Crystal & Symmetry & Case & Theory & Energy of the highest-frequency phonon mode [meV] \\
\hline
L10 PdZn & P4/mmm & - & r2SCAN & 28 \\
WRu3 & P63/mmc & - & PBEsol with spin–orbit coupling & 33 \\
TiTaC2 & R-3m & - & PBEsol with spin–orbit coupling & 90 \\
La2Rh2Au & Cmmm & - & PBEsol with spin–orbit coupling & 22 \\
LaOsSi3 & I4mm & - & PBEsol with spin–orbit coupling & 54 \\
SrAlSi & P-6m2 & - & r2SCAN & 54 \\
Mg3Pd & P63cm & - & r2SCAN & 39 \\
rock-salt thorium monoarsenide & - & - & PBEsol with spin–orbit coupling & 24 \\
Hf2TlC & P63/mmc & - & r2SCAN & 76 \\
lanthanum hexaboride (LaB6) & Pm-3m & - & r2SCAN & 160 \\
B1 indium(III) arsenide & - & - & r2SCAN & 21 \\
Mg2Pt & I4/mcm & - & r2SCAN & 43 \\
Sc4Rh7Ge6 & Im-3m & - & r2SCAN & 35 \\
Pd3In & Pm-3m & - & r2SCAN & 26 \\
Hf4AlAs & I422 & - & r2SCAN & 44 \\
niobium monosulfide (NbS) & P-6m2 & - & r2SCAN & 48 \\
Ca5Pd2 & C2/c & - & r2SCAN & 26 \\
rhombohedral barium titanium oxide & R3m & conduction electrons & PBEsol on HSE06 bands with spin–orbit coupling & 94 \\
BaAu & Pnma & - & PBEsol with spin–orbit coupling & 13 \\